Computed values

crystal, space group, theory, remark, ΔHf [eV/atom]
orthorhombic Pt3Pr2, Cmce, DFT (r2SCAN), -, -1.12
monoclinic AgPdBr6, C2/m, r²SCAN+D3(BJ), -, -0.46
monoclinic NbTaO2N2, C2/m, DFT (r2SCAN), -, -2.04
tetragonal Pt9Hf2Mg, P4/mmm, DFT (r2SCAN), -, -1.00
rhombohedral Fe2YbO4, R-3m, r²SCAN+U, -, -2.29
Y4N3S, P63/mmc, DFT (r2SCAN), -, -2.03
monoclinic SnWTe4, Cm, MACE-MPA-0 (machine-learned potential), doubtful: it includes the strain energy of another functional's geometry, 0.00
Cs2Fe2IBr5, Cm, SCAN+rVV10, doubtful: it includes the strain energy of another functional's geometry, -1.37
cubic Au3Ge, Pm-3m, DFT-PBEsol, -, 0.08
orthorhombic SnTi3N, Cmcm, DFT (r2SCAN), -, -1.09
cubic AgYMg2, F-43m, optB86b-vdW, -, -0.20
trigonal Re2Mo2S5Te3, P3m1, mBEEF, doubtful: it includes the strain energy of another functional's geometry, -0.27